First-principles data

r2SCAN+U gives BaSr$_2$Y$_2$Cu$_2$PtO$_{10}$ (C2/m, No. 12) an integrated molar absorption coefficient of the strongest IR line of 1646 km/mol per formula unit, a total IR intensity per unit volume of 44.36 km/mol per Å³, a fraction of the total IR intensity in the strongest line of 15 % and a highest Γ-point phonon frequency without LO–TO splitting of 647 cm^-1.